First-principles data

Within r2SCAN+rVV10, Nb4P3N [P6_3/mmc] is found to have a magnetic moment per atom of 0.00 μB per atom. Within r2SCAN+rVV10, BaSbBr [P21/m] is found to have an average on-site harmonic force constant for barium of 70 N/m, an average on-site harmonic force constant for antimony of 78 N/m and an average on-site harmonic force constant for bromine of 43 N/m. the LiNbO2(0001) surface [P6_3/mmc] was studied in r2SCAN+rVV10, where its surface electron affinity χ from a semilocal functional equals -0.40 eV and its surface ionization potential (semilocal DFT) equals 1.45 eV. the In4(P2S6)3(100) surface [P2_1/c] (9 S termination above 3 P, from the bulk band edges) was studied in hybrid DFT (HSE06), where its surface IP equals 6.85 eV. Within DFT (r2SCAN), Ag2VO2(AsO4) [P-1] is found to have a size of the As NMR quadrupolar coupling CQ of 15.2 MHz and a highest-frequency As NQR line of 8.35 MHz. Within DFT (r2SCAN), Pd2PtSn [P4/mmm] is found to have a CIE L* of 85, a CIELAB a* of -1, a CIELAB b* of 3 and a chroma C* of 3. Within r2SCAN+U, CaFe(CO3)2 [P-1] is found to have a calculated minimum vertical gap between the valence and conduction bands of 3.33 eV. Within HSE06 + SOC, electrons in the conduction band of Ca2BN2H [Pnma] is found to have a maximum power factor per unit relaxation time (PF/τ) at 300 K of 11 ×10¹⁰ W/(m K² s), a maximum power factor per unit relaxation time (PF/τ) at 600 K of 26 ×10¹⁰ W/(m K² s) and a maximum power factor per unit relaxation time (PF/τ) at 900 K of 37 ×10¹⁰ W/(m K² s). Within DFT (r2SCAN), Pd2RhO6 [P4_2/mnm] is found to have a 4d-projected electron count per Pd site in the occupied bands of 7.8, a band center ε_4d − EF of occupied Pd states of -4.43 eV, a 4d-projected electron count per Rh site in the occupied bands of 6.8, a band center ε_4d − EF of occupied Rh states of -3.91 eV, a 2p-projected electron count per O site in the occupied bands of 4.8 and a band center ε_2p − EF of occupied O states of -4.15 eV. Within DFT (r2SCAN), ordered Mg1.5Zn0.5Ag [P4/mmm] is found to have a stiffness matrix element C11 of 80.9 GPa, a stiffness matrix element C12 of 58.5 GPa, a stiffness matrix element C13 of 59.2 GPa, a stiffness matrix element C33 of 80.8 GPa, a stiffness matrix element C44 of 57.5 GPa and a stiffness matrix element C66 of 52.9 GPa. Within r2SCAN+U+rVV10, AgMnCl5 [Cc] is found to have an electron DOS mass mde of 6.5 mₑ, an effective density of states for electrons at T = 300 K of 4.2e+20 cm^-3, a spacing of the two lowest conduction bands in the spin channel of the CBM of 0.39 eV, a hole mass of 5.3 mₑ, a valence band DOS mass of 7.8 mₑ and a Nv at 300 K of 5.5e+20 cm^-3. TaZnAl2 [I-4m2] was studied in hybrid DFT (HSE06), where its wavenumber of the lowest-lying optical phonon at the Brillouin zone centre (negative if imaginary) equals 137.7 1/cm. Within r2SCAN+rVV10, amorphous Ge16S50Te34 (remark: a learned potential made the glass; its conductivities tend to be high) is found to have a Cahill–Pohl κ_min at 300 K of 0.28 W m⁻¹ K⁻¹, a Cahill-Pohl minimum thermal conductivity at high temperature of 0.29 W m⁻¹ K⁻¹, a vL of 2.40 km s⁻¹ and a transverse speed of sound of 1.30 km s⁻¹. Holes in the valence band of 15R-SiC was studied in HSE06 + SOC, where its maximum power factor per unit relaxation time (PF/τ) at 300 K equals 13 ×10¹⁰ W/(m K² s), its maximum power factor per unit relaxation time (PF/τ) at 600 K equals 33 ×10¹⁰ W/(m K² s) and its maximum power factor per unit relaxation time (PF/τ) at 900 K equals 54 ×10¹⁰ W/(m K² s). Mg2InNbO6 [R3] was studied in DFT (r2SCAN), where its highest electromechanical coupling k² in the thickness-shear mode equals 8.1 %, its maximum effective transverse piezoelectric stress constant of a clamped thin film equals 1.13 C/m² and its highest figure of merit for piezoelectric energy harvesting equals 8.6 GPa. AlB2N2P [I-4m2] was studied in DFT (PBEsol), where its ΔHf equals -0.65 eV atom⁻¹.